iron platinum (100) on nickel disilicide (110) by r2SCAN+rVV10 → work of interfacial separation 4.09 J/m2, shortest nearest-neighbor distance across the interface 2.51 Å, Φ(FePt) − Φ(NiSi<sub>2</sub>) 0.03 eV